r2SCAN predicts that VMoIr6 in P-6m2 has a hull distance of 0.0 meV/atom, a cohesive energy (E_coh) of 7.09 eV per atom, a density of states at the Fermi level of 0.50 per eV per atom, a Sommerfeld parameter γ from the bare DOS at E_F of 9.36 mJ/(mol K²), a ρ of 19.15 g/cm³ and a formation energy per atom including spin-orbit coupling of -0.454 eV per atom.